Simulation summary

[r2SCAN+rVV10] monoclinic AgGeTe₃ (Cc): ΔE_hull = 3 meV atom⁻¹, crystal binding energy relative to isolated atoms = 3.00 eV atom⁻¹, density ρ = 6.07 g/cm3, formation enthalpy with spin-orbit coupling = -0.046 eV atom⁻¹